{"compound": "BaFLiTe", "space_group": "P4/nmm", "method": "r²SCAN+rVV10", "static εr": 10.0}